r2SCAN predicts that NaBC (P63/mmc, #194) (-3% biaxial strain parallel to (0001)) (remark: without LO-TO splitting) has a highest phonon wavenumber at q = 0 (without LO–TO splitting) of 1212 cm^-1.
PET-MAD-S 1.6 (machine-learned potential) predicts that Re3Si4 (I4/mmm, #139) (remark: without LO-TO splitting) has a highest phonon wavenumber at q = 0 (without LO–TO splitting) of 420 cm^-1.